Simulation summary

We ran DFT-r2SCAN on the (010) face of NbTiO4 (Cm) (outermost layer O, subsurface 2 O) and found that its surface energy is 0.8 J/m².
We ran PET-OMAD-S (machine-learned potential) on the (10-10) surface of AuCu2InSn4 (P-3m1) (11.3 Å film) and found that its surface energy is 0.7 J/m².
When the (11-20) face of BiIn2NiPd (P3m1) (slab thickness = 4.5 Å) is calculated with DFT-HSE06 (remark: doubtful: it includes the strain energy of another functional's geometry), the surface energy is 0.6 J/m².
We ran DFT-r2SCAN on the (110) face of tetragonal magnesium fluoride (outermost layer F, subsurface Mg2F2) and found that its surface energy is 0.8 J/m².
We ran r²SCAN+rVV10 on the (102) face of hexachlorobenzene (C6Cl6) and found that its surface energy is 0.1 J/m².
When the (001) face of Hg2AsBr (I-42d) is calculated with r²SCAN+rVV10, the surface energy is 0.2 J/m².
We ran r²SCAN+rVV10 on the (111) face of MgHo2Te4 (Fd-3m) and found that its surface energy is 0.6 J/m².
We ran optB86b-vdW on the (100) face of Li2PtF6 (lithium hexafluoroplatinate(IV)) (P4_2/mnm) (slab thickness = 9.3 Å) (remark: doubtful: it includes the strain energy of another functional's geometry) and found that its surface energy is 1.3 J/m².
When the (20-21) face of Ga3Y (P6_3/mmc) is calculated with DFT-r2SCAN, the surface energy is 1.0 J/m².
When the (110) face of In4SbAs3 (P-43m) is calculated with r²SCAN+rVV10, the surface energy is 0.6 J/m².
We ran DFT-r2SCAN on the (-111) face of W8MgBa7N24 (P1) (remark: may be polar) and found that its surface energy is 0.7 J/m².
When the (100) face of PtICl (P-1) is calculated with r²SCAN+rVV10, the surface energy is 0.1 J/m².
When the (0001) face of MgS2O6Cl2 (P-3) is calculated with r²SCAN+rVV10, the surface energy is 0.1 J/m².
When the (10-10) face of Sn2Rh3Ge (P-6) is calculated with DFT-r2SCAN, the surface energy is 1.4 J/m².
We ran r²SCAN+U on the (010) surface of Sr3Ca5Mn8O24 (Pmc21) and found that its surface energy is 1.3 J/m².
When the (100) face of CuAg2PS4 (I-4) (slab thickness = 11.1 Å) is calculated with DFT-r2SCAN, the surface energy is 0.4 J/m².